First-principles data

With r2SCAN, we obtain for orthorhombic TaMoCo₃Al₃ (Pmm2) (remark: doubtful) a cell volume V of 109.0 Å³ and a number of formula units Z of 1.

Calculations on orthorhombic barium nickel tetrafluoride (BaNiF₄) (Cmc2₁) with B3LYP yield a cell volume V of 366.7 Å³ and a number of atoms in the cell of 24.

Calculations on rhombohedral CdHg₂Zn₂Se₅ (R3m) with PBEsol yield a cell volume V (hexagonal axes) of 780.7 Å³ and a number of atoms in the cell of 30.

Calculations on rhombohedral CoNiSi₄ (R3̄m) with PBE yield a cell volume V (hexagonal axes) of 468.2 Å³, a number of formula units Z of 6 and a volume per atom of 13.01 Å³.

Calculations on tetragonal CoInGe (P4/nmm) with r2SCAN yield a cell volume V of 99.16 Å³ and a number of formula units Z of 2.

With PET-OMat-S (machine-learned potential), we obtain for cubic spinel CdV₂O₄ (remark: not the ground state) a cell volume V of 694.0 Å³, a number of atoms in the cell of 56 and a volume per atom of 12.39 Å³.

Calculations on tetragonal Sr₂CaGe₂ (P4/mbm) with r2SCAN yield a cell volume V (10 atoms) of 304.3 Å³.

With PET-OMat-S (machine-learned potential), we obtain for BaCuSn3 (I4mm) a cell volume V (10 atoms) of 275.8 Å³.

Calculations on Pd4AgSn (C2/m) with r2SCAN+D3(BJ) yield a cell volume V (Z = 2) of 188.8 Å³ and a volume per atom of 15.73 Å³.

With PBEsol, we obtain for tetragonal Zr₄FeNi (I422) a cell volume V (12 atoms) of 213.6 Å³.

With r2SCAN, we obtain for CaYMgAl (F-43m) a cell volume V of 418.9 Å³ and a number of atoms in the cell of 16.

Calculations on ZnFeSb (P4/nmm) with PBEsol yield a cell volume V of 95.82 Å³ and a number of formula units Z of 2.

With PET-OMat-S (machine-learned potential), we obtain for MgCd4S3Te2 (I-4m2) a cell volume V of 591.3 Å³, a number of formula units Z of 2 and a volume per atom of 29.56 Å³.

With PET-MAD-S 1.6 (machine-learned potential), we obtain for orthorhombic potassium metatitanate (K₂TiO₃) (Imm2) a cell volume V (12 atoms) of 187.2 Å³.

With PBEsol, we obtain for orthorhombic calcium dioxide (CaO₂) (Cmcm) a cell volume V of 166.2 Å³, a number of atoms in the cell of 12 and a volume per atom of 13.85 Å³.

With PBEsol, we obtain for trigonal AlTiCN (P3m1) a cell volume V (4 atoms) of 43.72 Å³.

With rev-vdW-DF2, we obtain for trigonal Hf₄ZrS₉Te (P3m1) a cell volume V of 341.3 Å³ and a number of atoms in the cell of 15.

Calculations on orthorhombic In₂GaAlN₄ (Aem2) with PBE yield a cell volume V of 429.4 Å³ and a number of formula units Z of 4.

Calculations on cubic CuGa₅O₈ (F4̄3m) with PBEsol yield a cell volume V of 580.2 Å³ and a number of atoms in the cell of 56.

With r2SCAN, we obtain for orthorhombic Pd₂PtCu₂ (Cmmm) a cell volume V of 140.2 Å³ and a number of formula units Z of 2.

Calculations on tetragonal Cs₂BrI (P4/mmm) with PET-MAD-S 1.6+D3(BJ) (machine-learned potential) yield a cell volume V of 172.8 Å³, a number of formula units Z of 1 and a volume per atom of 43.19 Å³.

Calculations on rhombohedral ScGaN₂ (R3̄m) with PBE yield a cell volume V (hexagonal axes) of 127.8 Å³, a number of formula units Z of 3 and a volume per atom of 10.65 Å³.

Calculations on HfZrTi2N4 (P4/mmm) with TPSS yield a cell volume V of 86.78 Å³ and a number of atoms in the cell of 8.

With r2SCAN, we obtain for monoclinic Ag₆Zn₃Al (P2₁/m) a cell volume V (Z = 2) of 320.4 Å³ and a volume per atom of 16.02 Å³.

With r2SCAN, we obtain for monoclinic Ba₄P₂ClBr (P2/m) a cell volume V (8 atoms) of 293.4 Å³.

Calculations on HfZrN2O (I4mm) with PBEsol (remark: doubtful: it relaxed to a cell whose proportions differ from the given one's by over 8%) yield a cell volume V (Z = 2) of 172.8 Å³.

Calculations on Ir7In (Fm-3m) with PBEsol yield a cell volume V of 467.2 Å³ and a number of formula units Z of 4.

With PBE+U, we obtain for quadruple perovskite Mn₇HgO₁₂ (R3̄) a cell volume V (hexagonal axes) of 637.8 Å³ and a number of formula units Z of 3.

Calculations on rhombohedral In₃GaSbAs₃ (R3m) with r2SCAN yield a cell volume V (hexagonal axes) of 686.2 Å³ and a number of formula units Z of 3.

With r2SCAN, we obtain for monoclinic Sr₂InRuO₆ (C2/m) a cell volume V (Z = 2) of 260.8 Å³.

Calculations on cubic NbNi₄Sb (F4̄3m) with PBE yield a cell volume V of 322.1 Å³ and a number of formula units Z of 4.

With r2SCAN, we obtain for trigonal TaGaC (P3m1) a cell volume V of 1041 Å³, a number of formula units Z of 26 and a volume per atom of 13.34 Å³.